compound	space group	system	method	ΔE_H* (anion site) [eV]
ZnMnTeO6(0001)	P312	on: anion	r²SCAN+U	-1.09